When AuSbPo (C2/c, monoclinic) is calculated with r2SCAN+rVV10, the average volume per atom is 28.3 A^3/atom.
When CuAu-ordered AlGaAs$_{2}$ (at p = 4 GPa) is calculated with GFN1-xTB (tight binding), the average volume per atom is 21.6 A^3/atom.
We ran r2SCAN+U on CuFeAlO$_{4}$ (copper iron aluminum oxide) (P2$_{1}$, monoclinic) (at T = 300 K) and found that its third- to second-order force ratio F$_{3}$/F$_{2}$ in percent at classical thermal displacements is 15, its four-phonon scattering as a percentage of all scattering of heat-carrying phonons is 9 and its coherences' conductivity κ$_{C}$ as a percentage of total lattice thermal conductivity is 9.
When Mo$_{5}$Ge$_{3}$ (molybdenum germanide) (I4/mcm, tetragonal) (at T = 600 K) is calculated with r2SCAN (remark: metallic, and in good metals electrons carry most of the heat; the lattice part leaves out scattering by electrons, so may be too high), the lattice thermal conductivity is 4.2 W/m-K, the k$_{L}$ (no isotope scattering) is 4.3 W/m-K, the κ$_{ph}$ with boundary scattering for 100 nm grains is 3.4 W/m-K, the lattice heat diffusivity is 1.5 mm²/s, the volumetric specific heat at constant volume is 2.71 MJ/(m³ K) and the heat-capacity-weighted anharmonic linewidth (% of frequency) is 1.6.